Calculated properties

r2SCAN+rVV10 run on C3H8N10O4 (P-1) finished: nearest neighbours (H–N) = 1.01 Å, nearest neighbours (O–N) = 1.22 Å, nearest neighbours (C–N) = 1.33 Å, nearest neighbours (N–N) = 1.33 Å
r2SCAN+rVV10 run on hexagonal TbInSb2 (P6_3/mmc) (remark: 4f moments left out) finished: magnetic moment = 0.0 μB/atom
r2SCAN+rVV10 run on B2S2O9 (C2) finished: formation energy = -1.8 eV/atom
r²SCAN run on orthorhombic SrCu5In2 (Immm) finished: states at the Fermi level per eV per atom of its element (Sr 4d) = 0.45, states at the Fermi level per eV per atom of its element (Cu 3d) = 0.083, states at the Fermi level per eV per atom of its element (In 5s) = 0.078, states at the Fermi level per eV per atom of its element (In 5p) = 0.52
HSE run on monoclinic Al2(SO4)(OH)3Cl·6H2O (C2/c), (31-1) surface, top layer H (out of O2H3), then 2 H, half a layer of O, H, O2H2 (out of O2H3) and OH, from the bulk band edges finished: surface electron affinity = 1.1 eV
GGA-PBEsol run on V5Si (Cmmm), +2% biaxial strain in the (001) plane finished: density of states within about 0.2 eV of the Fermi level = 0.959 states/eV per atom, energy relative to the unstrained cell = 8.652 meV/atom, mean in-plane stress, positive in tension = 5.698 GPa
r²SCAN run on Yb8Si11 (Imm2), (011) surface, ending in Si over YbSi and, on the other side, ending in Si over Yb finished: mean surface energy = 1.12 J/m², mean tensile surface stress averaged over directions = 1.2 N/m
r²SCAN run on orthorhombic NbV2Mo (Pmma) finished: states at the Fermi level = 1.02 per eV per atom
GGA-PBEsol run on trigonal RbCdInF6 (P312) finished: shear modulus (Hill average) = 10.75 GPa, Young's modulus (Hill average) = 28.52 GPa, elastic constant C11 = 59.80 GPa, elastic constant C12 = 36.96 GPa, elastic constant C13 = 17.44 GPa
r2SCAN+rVV10 run on tetragonal NiMnSe2 (P4/mmm) finished: colour CIELAB (L*) = 71, colour CIELAB (a*) = 0.00, colour CIELAB (b*) = 11, colour CIELAB (C*) = 11
r²SCAN run on ZnO (P63mc), C migration by the vacancy mechanism, wurtzite, on O's site, paired with a vacancy of O, charge 0 finished: migration barrier (in all three dimensions) = 1.81 eV, top of the highest hop in which the guest moves = 0.91 eV
HSE run on beta-gallium oxide, In substituting for Ga complexed with S substituting for O (InGa–SO) finished: metastable transition level above valence band (+3/+2) = 0.45 eV, metastable transition level below conduction band (+3/+2) = 3.74 eV, metastable transition level above valence band (+2/+1) = 2.03 eV, metastable transition level below conduction band (+2/+1) = 2.15 eV, metastable transition level above valence band (+1/0) = 1.13 eV, metastable transition level below conduction band (+1/0) = 3.05 eV
r²SCAN run on tetragonal Au2In3Al (P-4m2) finished: absorption of a small sphere in water (400 to 700 nm) = 10 μm²/μm³, absorption of a small sphere in water (700 to 1350 nm) = 5.3 μm²/μm³
r²SCAN run on monoclinic Y4GeSeS2 (P2/m) finished: elastic constant (C11) = 152 GPa, elastic constant (C12) = 43.0 GPa, elastic constant (C13) = 56.0 GPa, elastic constant (C22) = 153 GPa, elastic constant (C23) = 57.4 GPa, elastic constant (C33) = 134 GPa
GGA-PBEsol run on cubic perovskite barium titanate, -2.4% biaxial strain in the (001) plane (remark: doubtful) finished: hole mass (harmonic mean over directions) = 1.136 m_e
r2SCAN+rVV10 run on film of cubic NbC(100) on tetragonal WSi2(001) finished: work of separation = 3.82 J/m², shortest distance across = 1.87 Å, contact potential = -0.815 eV